{"compound": "V₃Cr₂Ru", "space_group": "P4/mmm", "method": "r2SCAN", "Curie temperature [K]": 1050, "mean-field critical temperature [K]": 1650, "Curie–Weiss θ [K]": -3260, "magnon bandwidth [meV]": 847}
{"compound": "vanadium(IV) sulfate", "space_group": "P1", "method": "r2SCAN+U", "Curie temperature [K]": 18, "mean-field critical temperature [K]": 30, "Curie–Weiss θ [K]": 30, "magnon bandwidth [meV]": 30, "spin-wave exchange stiffness D [meV Å²]": 50, "exchange constant A [pJ/m]": 0.14}
{"compound": "Ag₂CoAlF₇", "space_group": "P1̄", "method": "r2SCAN+U", "Curie temperature [K]": 7.9, "mean-field critical temperature [K]": 19, "Curie–Weiss θ [K]": -19, "magnon bandwidth [meV]": 3.4}
{"compound": "Bi2MnInO6", "space_group": "P1", "method": "r2SCAN+U", "Curie temperature [K]": 18, "mean-field critical temperature [K]": 23, "Curie–Weiss θ [K]": 23, "magnon bandwidth [meV]": 5.3, "spin-wave exchange stiffness D [meV Å²]": 15, "exchange constant A [pJ/m]": 0.18}
{"compound": "BaPtAsO6", "space_group": "P312", "method": "r2SCAN", "Curie temperature [K]": 36, "mean-field critical temperature [K]": 53, "Curie–Weiss θ [K]": 53, "magnon bandwidth [meV]": 60}
{"compound": "CaFe2O4-type NaTi₂O₄", "method": "r2SCAN", "Curie temperature [K]": 119, "mean-field critical temperature [K]": 311, "Curie–Weiss θ [K]": 304, "magnon bandwidth [meV]": 698}
{"compound": "dicesium potassium hexacyanoferrate(III)", "space_group": "P2₁/c", "method": "r2SCAN", "Curie temperature [K]": 0.25, "mean-field critical temperature [K]": 0.33, "Curie–Weiss θ [K]": 0.33, "magnon bandwidth [meV]": 0.26, "spin-wave exchange stiffness D [meV Å²]": 1.7, "exchange constant A [pJ/m]": 0.00}
{"compound": "AlCr₂VS₆", "space_group": "R3", "method": "r2SCAN", "Curie temperature [K]": 152, "mean-field critical temperature [K]": 230, "Curie–Weiss θ [K]": 197, "magnon bandwidth [meV]": 110, "spin-wave exchange stiffness D [meV Å²]": 95, "exchange constant A [pJ/m]": 1.8}
{"compound": "CrRhO₄", "space_group": "I4₁md", "method": "r2SCAN", "Curie temperature [K]": 437, "mean-field critical temperature [K]": 588, "Curie–Weiss θ [K]": 588}
{"compound": "Bi₂ZnCrO₆", "space_group": "P1", "method": "r2SCAN+U", "Curie temperature [K]": 16, "mean-field critical temperature [K]": 22, "Curie–Weiss θ [K]": 22, "magnon bandwidth [meV]": 12, "spin-wave exchange stiffness D [meV Å²]": 22, "exchange constant A [pJ/m]": 0.14}
{"compound": "NbCo4Ga", "space_group": "F-43m", "method": "r2SCAN", "Curie temperature [K]": 953, "mean-field critical temperature [K]": 1670, "Curie–Weiss θ [K]": 1670, "magnon bandwidth [meV]": 820}
{"compound": "Ca₂ScMoO₆", "space_group": "P2₁/c", "method": "r2SCAN+U", "Curie temperature [K]": 12, "mean-field critical temperature [K]": 20, "Curie–Weiss θ [K]": 20, "magnon bandwidth [meV]": 30, "spin-wave exchange stiffness D [meV Å²]": 25, "exchange constant A [pJ/m]": 0.08}